DFT results

Formula & Space group & Functional & Remark & Result \\
\hline
Ag$_{4}$P$_{2}$S$_{7}$ & C2/c, monoclinic & HSE06 & - & ε$_{∞}$ 5.69; real part of the refractive index 2.39; Δn 0.108; R (below E$_{g}$) 0.167; electronic polarizability volume 40.6 Å³ per formula unit \\
KAu(IO$_{3}$)$_{4}$ & C2, monoclinic & r2SCAN & - & energy above hull (E$_{hull}$) 0.0 meV/atom; E$_{coh}$ 2.87 eV per atom; density ρ 5.31 g/cc; formation energy with SOC -0.447 eV per atom \\
Cs$_{2}$GeCl$_{4}$Br$_{2}$ & I4/mmm, tetragonal & PBEsol & without LO-TO splitting & highest Γ-point phonon frequency 288 1/cm \\
SrCa$_{2}$Ti$_{2}$O$_{7}$ & I4/mmm, tetragonal & r2SCAN & - & formation energy -3.4 eV per atom \\